| Crystal | Symmetry | Method | Remark | Result |
|---|---|---|---|---|
| Ba<sub>2</sub>MnZn<sub>2</sub>Sb<sub>2</sub>O<sub>2</sub> | #139 | r2SCAN meta-GGA | - | cell volume V (18 atoms) 389.5 Å³ |
| Ag<sub>2</sub>HgGeSe<sub>2</sub>S<sub>2</sub> | #5 | HSE06 hybrid DFT | - | conventional cell volume (16 atoms) 398.9 Å³; volume per atom 24.93 Å³ |
| In<sub>4</sub>NAs<sub>2</sub>Sb | #82 | HSEsol+SOC | - | unit cell volume (Z = 2) 402.1 Å³ |
| Al(CO3)F | P-6 | r²SCAN+rVV10 | - | unit cell volume (6 atoms) 73.08 Å³; volume per atom 12.18 Å³ |
| NiWO4 | P2/c | revTPSS | - | unit cell volume (12 atoms) 127.1 Å³ |
| zinc bromide (ZnBr<sub>2</sub>) | #142 | PET-OMATPES (a learned potential that was trained on r²SCAN), at its own relaxed structure and not DFT's | - | unit cell volume 2978 Å³; number of formula units Z 32; volume per atom 31.02 Å³ |
| CuSi2N3 | Cmc21 | HSE06 hybrid DFT | - | unit cell volume 237.4 Å³; number of atoms in the cell 24 |
| Al8AsN7 | F-43m | PET-OMat-S (machine-learned potential) | - | cell volume V 768.8 Å³; number of atoms in the cell 64 |
| orthorhombic La<sub>2</sub>CoO<sub>4</sub> | #64 | r²SCAN+U | - | cell volume V 390.0 Å³; number of formula units Z 4; volume per atom 13.93 Å³ |
| Cd<sub>2</sub>ZnCl<sub>6</sub> | #164 | DFT-LDA | - | unit cell volume 197.2 Å³; number of atoms in the cell 9; volume per atom 21.91 Å³ |
| Nd<sub>2</sub>PdAu<sub>2</sub> | #12 | r2SCAN meta-GGA | - | cell volume V (Z = 4) 472.4 Å³; volume per atom 23.62 Å³ |
| Mg2Pt | I4/mcm | SevenNet-l3i5 (machine-learned potential) | - | cell volume V (Z = 4) 229.7 Å³ |
| AcPt<sub>2</sub>Si | #63 | r2SCAN meta-GGA | - | volume of the conventional unit cell (16 atoms) 337.6 Å³; volume per atom 21.10 Å³ |
| CoSnSi | #11 | DFT (PBEsol) | - | volume of the unit cell 92.91 Å³; number of formula units Z 2 |
| IrAuCu<sub>2</sub> | #160 | DFT (PBEsol) | - | conventional cell volume (hexagonal axes) 164.0 Å³; number of formula units Z 3 |
| GaCrF<sub>6</sub> | #148 | r²SCAN+U | - | unit-cell volume (hexagonal axes, 24 atoms) 278.6 Å³ |
| CoCu<sub>3</sub>Ni<sub>4</sub> | #123 | r2SCAN meta-GGA | - | volume of the conventional unit cell (8 atoms) 86.92 Å³ |
| SrIrGaAl3 | Pmma | r2SCAN meta-GGA | - | conventional cell volume 236.5 Å³; number of formula units Z 2 |
| Ti<sub>2</sub>TaAl<sub>9</sub> | #12 | r2SCAN meta-GGA | - | cell volume 375.5 Å³; number of formula units Z 2; volume per atom 15.65 Å³ |
| Ti4C2SSe | P-6m2 | r²SCAN+SOC | - | unit cell volume 103.5 Å³; number of formula units Z 1 |
| LiScZr<sub>2</sub>O<sub>6</sub> | #31 | r2SCAN meta-GGA | - | volume of the conventional unit cell (20 atoms) 242.8 Å³ |
| LiOsSi | #129 | r2SCAN meta-GGA | - | volume of the conventional unit cell (Z = 2) 103.3 Å³; volume per atom 17.22 Å³ |
| Ca<sub>2</sub>MgNBi | #123 | DFT (PBEsol) | - | volume of the unit cell 104.0 Å³; number of atoms in the cell 5 |
| MgAg<sub>5</sub>Zn<sub>2</sub> | #139 | PET-OMAD-S (machine-learned potential) | - | unit-cell volume (16 atoms) 257.2 Å³ |
| UOsAl | #63 | r2SCAN meta-GGA | - | volume of the conventional unit cell 417.8 Å³; number of formula units Z 8 |
| Ta<sub>2</sub>Ir | #139 | r2SCAN meta-GGA | - | cell volume V (Z = 2) 100.6 Å³ |
| Mo<sub>4</sub>C<sub>2</sub>SiGe | #187 | r2SCAN meta-GGA | - | cell volume V (8 atoms) 104.4 Å³ |
| MnCdO<sub>2</sub> | #123 | DFT (PBE) | not the ground state | volume of the conventional unit cell 50.27 Å³; number of formula units Z 1 |
| Mn5Co4Pd | P4/m | DFT (PBEsol) | - | unit cell volume 117.7 Å³; number of formula units Z 1; volume per atom 11.77 Å³ |
| LiCu<sub>5</sub> | #191 | r2SCAN meta-GGA | - | cell volume (Z = 1) 80.89 Å³ |
| ScReSi | #189 | r2SCAN meta-GGA | - | unit cell volume (Z = 3) 142.1 Å³ |
| Tl<sub>3</sub>NbTe<sub>4</sub> | #173 | r²SCAN+rVV10 | - | volume of the unit cell 651.5 Å³; number of atoms in the cell 16 |